DFT results

Task: estimate the DFT (r2SCAN) result for La2GaN3 (space group C2/c).
Answer: energy separation ΔE to the next valence band 0.03 eV

Q: What does hybrid DFT (HSE06) give for Th2PaN3 (space group C2/m)?
A: The theoretical Eg^SOC is 0.00 eV.

Task: estimate the DFT (PBEsol) result for diniobium carbide (Nb₂C) (space group P3̄m1, no. 164) ((101̄0)-plane biaxial strain: +2.4%, cell clamped out of plane).
Answer: wavenumber of the lowest-lying optical phonon at the Brillouin zone centre (negative if imaginary) 145.0 1/cm

Task: estimate the DFT (r2SCAN) result for PdCo₅ (space group Cmmm, no. 65).
Answer: saturation magnetization 1.63 T and spin polarisation P(EF) -70 %

Q: What does r²SCAN+SOC give for AuAsTe₄(010) surface (space group C2/m, no. 12) (film 8.4 angstroms in thickness)?
A: The E_vac − EF is 4.42 eV.

Task: estimate the r²SCAN+rVV10 result for PdK₂Te₂ (space group Immm, no. 71).
Answer: Pugh ratio (K/G) 2.36, longitudinal wave speed cL 3.04 km/s, transverse elastic wave velocity vt 1.58 km/s, average sound speed v_avg 1.77 km/s, Debye characteristic temperature 166 K and minimum lattice contribution to the thermal conductivity 0.34 W/(m K)

Task: estimate the DFT (r2SCAN) result for CuRhS2 (space group P21/m).
Answer: 11 component of the elastic stiffness tensor in Voigt notation 151 GPa, 12 component of the elastic stiffness tensor in Voigt notation 60.0 GPa, 13 component of the elastic stiffness tensor in Voigt notation 78.5 GPa, 22 component of the elastic stiffness tensor in Voigt notation 146 GPa, 23 component of the elastic stiffness tensor in Voigt notation 75.9 GPa and 33 component of the elastic stiffness tensor in Voigt notation 264 GPa

Task: estimate the DFT (r2SCAN) result for Au₅SrBa₅ (space group C2/m, no. 12).
Answer: maximum ρλ over the transport axes 58.2 ×10⁻¹⁶ Ω m²